Within hybrid DFT (HSE06), BaCaPtO3 (C2/m) is found to have a calculated bandgap of 2.19 eV.
A 2D slab of HgTeSe2 (C2/m) (3 layers) was studied in HSE06+D3, where its cleaving energy equals 0.40 J/m^2.
orthorhombic BiVO4 (010) with an orthorhombic MgTi2O5 (110) overlayer was studied in r2SCAN+rVV10, where its interfacial work of separation equals 0.860 J/m^2, its shortest film–substrate distance equals 2.03 Å and its interface dipole barrier equals -0.622 eV.
Within r2SCAN+rVV10, La3IrS2 (I4/mmm) is found to have a first-neighbor distance r(La–Ir) of 2.78 Å and a first-neighbor distance r(La–S) of 2.98 Å.
orthorhombic SrGd2O4 (001) with a NiAs-type RhTe (10-10) overlayer was studied in r2SCAN+rVV10 (remark: this method failed a lab check: work of separation), where its interfacial work of separation equals 0.54 J/m^2.
TlH2SCl (Pmma) was studied in r2SCAN+rVV10, where its V/N equals 22.9 Å³/atom.
O on P's site in InAl3P4 (P-43m) was studied in hybrid DFT (HSE06), where its (1+/1-) thermodynamic transition level above the valence band edge equals 1.52 eV and its (1+/1-) thermodynamic transition level below the conduction band edge equals 0.89 eV.
Within DFT (r2SCAN), BaSrCu4Si2 (P-6m2) is found to have a V/N of 20.4 Å³/atom.
Within r2SCAN+rVV10, La3BiS2 (P-3m1) is found to have a G-modulus of 39.0 GPa, a tensile modulus of 99.4 GPa, a Poisson ratio (ν) of 0.27, a crystallographic density Dx of 6.67 g/cm3, a bulk modulus B of 72.9 GPa and an AU of 1.8.
Ag3TaTe4 (P-43m) was studied in hybrid DFT (HSE06), where its calculated lowest direct bandgap equals 2.29 eV, its bandgap calculated with spin–orbit coupling (SOC) equals 1.75 eV and its calculated minimum direct band gap with spin-orbit coupling equals 2.25 eV.
Within r2SCAN+U, Mg6MnVO8 (P4/mmm) is found to have an effective mass of electrons of 0.37 m_0.
KLaPbF6 (P3) was studied in DFT-PBEsol, where its elastic constant C13 equals 34.07 GPa, its elastic constant C33 equals 99.71 GPa, its elastic constant C44 equals 24.64 GPa, its VRH Poisson's ratio equals 0.311, its polycrystalline longitudinal elastic wave velocity vl equals 3.874 km s⁻¹ and its polycrystalline transverse sound velocity equals 2.030 km s⁻¹.